Formula	Space group	Case	Method	Remark	Result	expt.
SrZnAs	C2/m	with the lattice vectors of SrZnP	DFT (PBEsol)	-	lowest optical phonon at the zone centre (negative if imaginary) 98.80 cm⁻¹	-
Sn3Ge8Si	P3m1	+2.25% shear strain between [11-20] and [0001]	r2SCAN meta-GGA	-	lowest optical phonon at the zone centre (negative if imaginary) 34.83 cm⁻¹	-
Bi2O3	Fdd2	-	DFT (PBEsol)	-	lowest optical phonon at the zone centre (negative if imaginary) 15.85 cm⁻¹; mean electronic relative permittivity 5.089; long-wavelength refractive index (mean over directions) 2.256	Bi2O3 (P21/c): refractive index 2.45 (at 589 nm)
CuHg2BS4	I-4	ε = +1.5% along [100], all other strain components zero	DFT (PBEsol)	-	lowest optical phonon at the zone centre (negative if imaginary) 35.34 cm⁻¹	-
HfZr2S2Se4	P3m1	(0001) in-plane biaxial strain of +0.75%	r2SCAN+D3(BJ)	-	lowest optical phonon at the zone centre (negative if imaginary) 19.77 cm⁻¹	-
AlAg2InO4	P-3m1	-	r2SCAN meta-GGA	-	lowest optical phonon at the zone centre (negative if imaginary) 30.99 cm⁻¹; lattice thermal conductivity along the c axis at 300 K 16.95 W/(m K)	-
WOCl4	I4	(001) in-plane biaxial strain of -0.5%	r2SCAN+rVV10	-	lowest optical phonon at the zone centre (negative if imaginary) 88.11 cm⁻¹	-
MgZn4Se3Te2	Cm	(001) in-plane biaxial strain of +2%	DFT (PBEsol)	-	lowest optical phonon at the zone centre (negative if imaginary) 48.53 cm⁻¹	-
GaAlN2	P-4m2	-	DFT (PBEsol)	-	lowest optical phonon at the zone centre (negative if imaginary) 161.0 cm⁻¹; mean lattice thermal conductivity at 300 K 104.0 W/(m K); lattice thermal conductivity across the c axis at 300 K 121.0 W/(m K); lattice thermal conductivity along the c axis at 300 K 70.02 W/(m K); mean lattice thermal conductivity at 300 K with a single isotope of each element 111.7 W/(m K)	-
RbAlSbH	R3m	-	DFT (PBEsol)	-	lowest optical phonon at the zone centre (negative if imaginary) 68.98 cm⁻¹; mean electronic relative permittivity 7.012; long-wavelength refractive index (mean over directions) 2.648	-
AgC2N3	Pnma	-1% biaxial strain in the (001) plane	r2SCAN meta-GGA	-	lowest optical phonon at the zone centre (negative if imaginary) -44.94 cm⁻¹; mean electronic relative permittivity 3.458; long-wavelength refractive index (mean over directions) 1.859	-
Hf6ZnAg5	Cmm2	-	PET-OMat-S (machine-learned potential)	-	lowest optical phonon at the zone centre (negative if imaginary) 55.94 cm⁻¹	-
Al5C3N	P63mc	+1.5% biaxial strain in the (10-10) plane	DFT (PBEsol)	-	lowest optical phonon at the zone centre (negative if imaginary) 79.21 cm⁻¹; mean electronic relative permittivity 7.356; long-wavelength refractive index (mean over directions) 2.712	-
ordered Mg0.25Hg0.75S	P3m1	applied [1-100]–[0001] shear of +2.25%	MACE-MPA-0 (machine-learned potential)	-	lowest optical phonon at the zone centre (negative if imaginary) 21.99 cm⁻¹	-
K2NaSbO4	I-4	-	DFT (PBEsol)	-	lowest optical phonon at the zone centre (negative if imaginary) 39.05 cm⁻¹; mean electronic relative permittivity 2.781; long-wavelength refractive index (mean over directions) 1.668; birefringence (extraordinary less ordinary index) -0.007	-
Li2Hg2PSb	R3m	with the lattice vectors of Li2Cd2PSb	SevenNet-0 (machine-learned potential)	-	lowest optical phonon at the zone centre (negative if imaginary) 26.02 cm⁻¹	-
ordered Cs0.5Rb0.5Te	Pmc21	(001) in-plane biaxial strain of -1%	DFT (PBEsol)	-	lowest optical phonon at the zone centre (negative if imaginary) 21.73 cm⁻¹	-
Li2MnCl4	I-42m	-	DFT (PBEsol)	-	lowest optical phonon at the zone centre (negative if imaginary) 74.81 cm⁻¹	-
K5AuAs2	R-3m	-	r2SCAN meta-GGA	-	lowest optical phonon at the zone centre (negative if imaginary) 48.30 cm⁻¹	-
LaYCu2O4	P-3m1	-	r2SCAN+D3(BJ)	-	lowest optical phonon at the zone centre (negative if imaginary) 31.70 cm⁻¹; mean electronic relative permittivity 4.645; long-wavelength refractive index (mean over directions) 2.155; birefringence (extraordinary less ordinary index) -0.142	-
Mn2Ag5Ga	Pbam	-	DFT (PBEsol)	not the ground state	lowest optical phonon at the zone centre (negative if imaginary) 28.42 cm⁻¹	-
TaCo2Ga	Fm-3m	(001) in-plane biaxial strain of -1.2%	PET-OMat-S (machine-learned potential)	-	lowest optical phonon at the zone centre (negative if imaginary) 166.7 cm⁻¹	-
ordered AlAs0.2Sb0.8	I-4	under 1.5 GPa pressure	r2SCAN meta-GGA	-	lowest optical phonon at the zone centre (negative if imaginary) 86.66 cm⁻¹; mean lattice thermal conductivity at 300 K 40.01 W/(m K); lattice thermal conductivity across the c axis at 300 K 40.08 W/(m K); lattice thermal conductivity along the c axis at 300 K 39.87 W/(m K); mean lattice thermal conductivity at 300 K with a single isotope of each element 40.83 W/(m K)	-
Ti2NbMo5	C2/m	-	DFT (PBEsol)	-	lowest optical phonon at the zone centre (negative if imaginary) 159.0 cm⁻¹; electron-phonon coupling constant λ 0.563; electrons' mean free path at 300 K 5.986 nm	-